TlScSe2 [R-3m] by evGW0 from r2SCAN → evGW0 direct band gap 2.74 eV